First-principles data

## thallium(I) metaborate (P2₁, monoclinic)
r2SCAN+rVV10 results
cell volume: 129.9 Å³
number of atoms in the cell: 8

## chalcopyrite AGS
rev-vdW-DF2 results
unit cell volume (16 atoms): 346.9 Å³

## Pt3Ni5 (I-4m2)
DFT (PBEsol) results
cell volume: 196.6 Å³
number of formula units Z: 2

## NbCa₂Rb₃O₆ (C2/m, monoclinic)
HSEsol results
cell volume V (Z = 2): 371.5 Å³

## Ni₃Pt₄VSi₄ (Pm, monoclinic)
DFT (PBEsol) results
volume of the unit cell (Z = 1): 154.1 Å³

## Mg₂₃Y₆ (Fm3̄m, cubic)
BEEF-vdW results
unit-cell volume: 2902 Å³
number of atoms in the cell: 116

## Mo₂V₄Zr₂Si₃Ge (C2, monoclinic)
N12 results
volume of the conventional unit cell: 362.3 Å³
number of formula units Z: 2
volume per atom: 15.10 Å³

## SnGeSTe (Cm, monoclinic)
DFT (r2SCAN) results
conventional cell volume: 436.1 Å³
number of formula units Z: 4

## Au₃K₂RbAs₂ (R3̄m, rhombohedral)
r2SCAN+rVV10 results
volume of the unit cell (hexagonal axes): 654.2 Å³
number of formula units Z: 3

## Sn₄La₃Ca₃ (Amm2, orthorhombic)
DFT (r2SCAN) results
unit-cell volume (Z = 2): 650.4 Å³

## ZnPt₄Ba (F4̄3m, cubic)
DFT (PBEsol) results
cell volume (24 atoms): 447.1 Å³

## TiNb3Al12 (Im-3m)
MACE-MPA-0 (machine-learned potential) results
volume of the conventional unit cell: 505.1 Å³
number of atoms in the cell: 32
volume per atom: 15.79 Å³

## MoTiNb₂S₈ (Pm, monoclinic)
GFN1-xTB (tight binding) results
unit cell volume (Z = 1): 199.9 Å³
volume per atom: 16.66 Å³

## CrCoKF₆ (C2/c, monoclinic)
PBE+U results
unit-cell volume (36 atoms): 568.1 Å³
volume per atom: 15.78 Å³

## CoI₃ (R3̄, rhombohedral)
rVV10 results
unit cell volume (hexagonal axes): 751.9 Å³
number of atoms in the cell: 24

## SrAl4O7 (P63/m)
DFT (r2SCAN) results
volume of the conventional unit cell (Z = 2): 268.8 Å³